Calculations on Lu$_{2}$PdPt (space group #225) with r2SCAN yield a mean absorption cross section per unit volume of a small sphere in water at wavelengths from 700 to 1350 nm of 5.1 μm² per μm³ and a mean absorption cross section per unit volume of a small sphere in water at wavelengths from 400 to 700 nm of 37.0 μm² per μm³.